monoclinic Ni2O5Zn in No. 12 by r2SCAN+U -> unit-cell volume 413.4 Å³, number of atoms in the cell 32, volume per atom 12.92 Å³
Ti3MoN4 in Pm-3m by r²SCAN -> conventional cell volume 77.04 Å³, number of atoms in the cell 8
rhombohedral BaPb3 in No. 166 by TPSS -> unit-cell volume (hexagonal axes, 36 atoms) 1213 Å³
orthorhombic LaSi2SrZn2 in No. 51 by PET-OMat-S (machine-learned potential) -> unit cell volume (12 atoms) 279.3 Å³
monoclinic La4O12Si2Y in No. 8 by SevenNet-0 (machine-learned potential) -> conventional cell volume 536.4 Å³, number of formula units Z 2
α-cuprous aluminum tetrachloride by PBEsol -> unit cell volume (12 atoms) 288.1 Å³, volume per atom 24.00 Å³
monoclinic C3O2Zr6 in No. 12 by PBEsol -> unit cell volume (Z = 2) 295.5 Å³
tetragonal InMgPt2 in No. 123 by PET-MAD-S 1.6 (machine-learned potential) -> volume of the unit cell 66.62 Å³, number of atoms in the cell 4
cubic CoCuFePb in No. 216 by PET-OMat-S (machine-learned potential) -> unit-cell volume 236.7 Å³, number of formula units Z 4, volume per atom 14.80 Å³
Ni2Pt in I41/amd by r²SCAN -> unit-cell volume (24 atoms) 295.7 Å³
trigonal Al6NiPt3 in No. 156 by PET-OMat-S (machine-learned potential) -> volume of the unit cell 157.1 Å³, number of formula units Z 1
orthorhombic Pt5Ru in No. 65 by MACE-MPA-0 (machine-learned potential) -> volume of the unit cell 183.8 Å³, number of atoms in the cell 12, volume per atom 15.31 Å³
Na7U5Si4O24 in P-1 by r2SCAN+U -> volume of the conventional unit cell (40 atoms) 556.4 Å³
tetragonal Al24SbTi7 in No. 123 by r²SCAN -> unit cell volume (Z = 1) 513.6 Å³
monoclinic At2Ba4SeTe in No. 10 by r2SCAN+rVV10 -> unit cell volume (8 atoms) 335.9 Å³
MgGaSi in P4/nmm by r²SCAN -> conventional cell volume (6 atoms) 112.7 Å³